First-principles data

compound	symmetry	system	functional	remark	result
CaIn4Pd2	Pnma, orthorhombic	-	r2SCAN	-	Ca 3d partial density of states at the Fermi level per eV per Ca atom 0.38; Pd 4d partial density of states at the Fermi level per eV per Pd atom 0.18; In 5s partial density of states at the Fermi level per eV per In atom 0.081; In 5p partial density of states at the Fermi level per eV per In atom 0.40
Al5AsP2Sb2	Imm2, orthorhombic	-	HSE06	-	cell volume per atom 24.2 Å3/atom
Ag3Co6Ru	P3m1, trigonal	ε = +3.6% along [1-100], all other strain components zero	PBEsol	-	calculated E_g 0.00 eV
ZnGa2Te2Se2	P1	-	r2SCAN and r2SCAN+rVV10	signs depend on the cell's orientation	Pockels tensor component r62 -0.38 pm/V; Pockels tensor component r21 -0.37 pm/V; Pockels tensor component r53 0.33 pm/V; Pockels tensor component r12 -0.15 pm/V; Pockels tensor component r61 -0.09 pm/V; Pockels tensor component r31 -0.01 pm/V
As4Ga2MgSi	C2, monoclinic	-	LC-ωPBE	doubtful: it includes the strain energy of another functional's geometry	total-energy difference E − E(ordered I-42m) 29.65 meV atom⁻¹
CaMn2P2	P-3m1, trigonal	-	r2SCAN	-	hull distance 0.0 meV atom⁻¹; cohesive energy 4.05 eV/atom; D_calc 3.62 g/cm³
Na6O5Pb	I4mm, tetragonal	300 K	r2SCAN	-	force from third-order IFCs as % of that from second-order IFCs at classical thermal displacements 21; percentage of the inverse lifetime of heat-carrying phonons due to four-phonon collisions 8; coherence contribution to lattice thermal conductivity in percent 16
L10 PdZn	-	-	r2SCAN	-	plasma frequency ω_p 7.45 eV; RMS Fermi velocity 12.1 ×10⁵ m/s; ρλ 10.9 ×10⁻¹⁶ Ω m²; lowest Drude plasma frequency 6.36 eV; ω_p,max 9.26 eV; ρ_0λ along the best axis 7.24 ×10⁻¹⁶ Ω m²